DFT results

formula  space group  theory  unit cell volume (Z = 4) [Å³]
Au3Cu4  Fmmm  PET-MAD-S 1.6 (machine-learned potential)  395.9